| Crystal | Symmetry | Method | Result |
|---|---|---|---|
| Rb₄TlNp₃Se₈ | R3̄m | r²SCAN+rVV10 | average Bader volume of Rb 28.9 Å^3; average Bader volume of Tl 27.0 Å^3; average Bader volume of Np 22.0 Å^3; average Bader volume of Se 37.8 Å^3 |
| Rb3SrNp2O9 | P3m1 | r²SCAN+U | average Bader volume of Rb 23.6 Å^3; average Bader volume of Sr 16.6 Å^3; average Bader volume of Np 13.8 Å^3; average Bader volume of O 15.4 Å^3 |
| Mg₄Rh₇P₆ | Im3̄m | r²SCAN | average Bader volume of Mg 5.4 Å^3; average Bader volume of Rh 16.9 Å^3; average Bader volume of P 17.0 Å^3 |
| MoNiPdPt | P4mm | r²SCAN | average Bader volume of Mo 13.0 Å^3; average Bader volume of Ni 11.4 Å^3; average Bader volume of Pd 14.9 Å^3; average Bader volume of Pt 16.6 Å^3 |
| Y11Rh4Zn9 | Cmmm | r²SCAN | average Bader volume of Y 16.7 Å^3; average Bader volume of Rh 25.6 Å^3; average Bader volume of Zn 25.4 Å^3 |
| ordered In₀.₈₇₅Al₀.₁₂₅ | Fm3̄m | r²SCAN | average Bader volume of In 25.5 Å^3; average Bader volume of Al 22.4 Å^3 |
| cubic double perovskite lead magnesium tungstate | - | r²SCAN | average Bader volume of Pb 19.2 Å^3; average Bader volume of Mg 4.5 Å^3; average Bader volume of W 8.3 Å^3; average Bader volume of O 12.6 Å^3 |
| LaTaN₃ | C2/m | r²SCAN | average Bader volume of La 20.1 Å^3; average Bader volume of Ta 10.7 Å^3; average Bader volume of N 14.4 Å^3 |
| ordered Ag₃In₀.₂Al₀.₈ | P4/mmm | r²SCAN | average Bader volume of Ag 18.2 Å^3; average Bader volume of In 18.2 Å^3; average Bader volume of Al 12.0 Å^3 |
| Sc₃NiIr₂ | P4/mmm | r²SCAN | average Bader volume of Sc 9.9 Å^3; average Bader volume of Ni 19.8 Å^3; average Bader volume of Ir 24.1 Å^3 |
| BaSr₂Pd₂ | P4/mbm | r²SCAN | average Bader volume of Ba 36.9 Å^3; average Bader volume of Sr 22.6 Å^3; average Bader volume of Pd 37.4 Å^3 |
| LuRhGe | Pnma | r²SCAN | average Bader volume of Lu 14.3 Å^3; average Bader volume of Rh 20.7 Å^3; average Bader volume of Ge 18.3 Å^3 |
| CaCo₄Sb₁₂ | Im3̄ | r²SCAN | average Bader volume of Ca 14.8 Å^3; average Bader volume of Co 13.7 Å^3; average Bader volume of Sb 26.1 Å^3 |
| AuSb | P6₃/mmc | r²SCAN | average Bader volume of Au 22.5 Å^3; average Bader volume of Sb 24.9 Å^3 |
| C₁₂H₁₇N₃O₂S | Pc | r²SCAN+rVV10 | average Bader volume of C 9.5 Å^3; average Bader volume of H 6.1 Å^3; average Bader volume of O 16.3 Å^3; average Bader volume of N 13.8 Å^3; average Bader volume of S 31.4 Å^3 |
| WMo₃Te₂Se₂S₄ | P3m1 | r²SCAN+rVV10 | average Bader volume of W 13.4 Å^3; average Bader volume of Mo 13.9 Å^3; average Bader volume of Te 26.9 Å^3; average Bader volume of Se 23.9 Å^3; average Bader volume of S 22.0 Å^3 |